{"formula": "RbAgBi2O4", "sg": "C2/m", "xc": "DD-r2SCANH with spin-orbit coupling", "lowest direct band-to-band transition energy minus band gap in DD-r2SCANH [eV]": 0.11}
{"formula": "KLaF4", "sg": "I4_1/amd", "xc": "DD-r2SCANH with spin-orbit coupling", "lowest direct band-to-band transition energy minus band gap in DD-r2SCANH [eV]": 0.00}
{"formula": "ZnI2", "sg": "I-42d", "xc": "DD-r2SCANH with spin-orbit coupling", "lowest direct band-to-band transition energy minus band gap in DD-r2SCANH [eV]": 0.00}
{"formula": "BaAu2SnSe4", "sg": "I222", "xc": "DD-r2SCANH with spin-orbit coupling", "lowest direct band-to-band transition energy minus band gap in DD-r2SCANH [eV]": 0.00}